Computed values

| Crystal | Space group | Method | Result |
|---|---|---|---|
| orthorhombic Hf2Nb3MoN6 | Amm2, orthorhombic | DFT-r2SCAN | unit-cell volume (Z = 2) 260.4 Å³ |
| BaSrN2Cl | P-1 | DFT-r2SCAN | conventional cell volume (10 atoms) 217.1 Å³; volume per atom 21.71 Å³ |
| trigonal LiTlHgF6 | P-31c, trigonal | DFT-r2SCAN | unit-cell volume 249.8 Å³; number of formula units Z 2; volume per atom 13.88 Å³ |
| tetragonal Li2AgAsSe4 | I-4, tetragonal | DFT-r2SCAN | volume of the unit cell 397.4 Å³; number of atoms in the cell 16; volume per atom 24.84 Å³ |
| hexagonal VWS4 | P-6m2, hexagonal | PBE+D3(BJ) | volume of the unit cell 101.5 Å³; number of atoms in the cell 6; volume per atom 16.92 Å³ |
| tetragonal Sr2YAgF8 | I4/mmm, tetragonal | MS0 | unit cell volume 370.5 Å³; number of atoms in the cell 24 |
| orthorhombic NaLi2Se9 | Imm2, orthorhombic | DFT (LDA) | cell volume (Z = 2) 530.9 Å³; volume per atom 22.12 Å³ |
| SbOI | P21 | DFT-r2SCAN | cell volume (Z = 2) 185.3 Å³; volume per atom 30.88 Å³ |
| hexagonal FeNi6Zn2 | P-62m, hexagonal | DFT-r2SCAN | unit cell volume (9 atoms) 100.9 Å³ |
| tetragonal Zr2Rh2In | P4/mbm, tetragonal | DFT-PBE | unit cell volume (Z = 2) 189.7 Å³ |
| tetragonal Mg2CdAs2 | P-4m2, tetragonal | PW91 | conventional cell volume 110.7 Å³; number of atoms in the cell 5 |
| rhombohedral Zr3S2Se4 | R3, rhombohedral | rev-vdW-DF2 | cell volume V (hexagonal axes) 655.7 Å³; number of atoms in the cell 27 |
| tetragonal Mg2Pd5Hg2Zn | P4/mmm, tetragonal | DFT-r2SCAN | unit cell volume 160.2 Å³; number of formula units Z 1 |
| rhombohedral RbHf2TiN4 | R3m, rhombohedral | DFT-r2SCAN | cell volume V (hexagonal axes) 312.7 Å³; number of atoms in the cell 24; volume per atom 13.03 Å³ |
| trigonal RbLiTeBr6 | P312, trigonal | DFT-PBEsol | unit-cell volume (9 atoms) 321.2 Å³ |
| trigonal Mo3CrN4 | P-3m1, trigonal | DFT-PBEsol | unit cell volume 74.96 Å³; number of formula units Z 1 |
| trigonal ZrCl (zirconium monochloride) | P-3m1, trigonal | rev-vdW-DF2 | unit cell volume 87.88 Å³; number of atoms in the cell 4 |
| tetragonal Cs2Sr2PAs | P4mm, tetragonal | r²SCAN+D3(BJ) | cell volume V 236.1 Å³; number of atoms in the cell 6 |
| Ag3VO4 | R3m | DFT-r2SCAN | unit cell volume (hexagonal axes) 354.0 Å³; number of formula units Z 3 |
| cubic lanthanum aluminate | - | MS2 | cell volume V 54.28 Å³; number of formula units Z 1 |
| cubic Au3NbSe4 | P-43m, cubic | DFT-r2SCAN | cell volume (8 atoms) 222.8 Å³ |
| orthorhombic TaWMo2 | Cmm2, orthorhombic | DFT-PBEsol | unit cell volume (Z = 2) 127.5 Å³ |
| NbAs | I41md | revTPSS | volume of the conventional unit cell 138.2 Å³; number of formula units Z 4 |
| CaFe2O4 | Pnma | r²SCAN+U | volume of the conventional unit cell 298.8 Å³; number of atoms in the cell 28 |